rhombohedral NiMn2Ti3P6O24 [R3] was studied in r2SCAN+U, where its isochoric specific heat capacity (298 K) equals 0.667 kJ/(kg K).
Within r2SCAN+rVV10, monoclinic C6H6N2O8U [Pc] is found to have an isochoric specific heat capacity (298 K) of 0.585 kJ/(kg K).
CaInF5 [C2/c] was studied in DFT (r2SCAN), where its isochoric specific heat capacity (298 K) equals 0.604 kJ/(kg K).
Ba3AlN3 [P63/m] was studied in DFT (r2SCAN), where its isochoric specific heat capacity (298 K) equals 0.309 kJ/(kg K).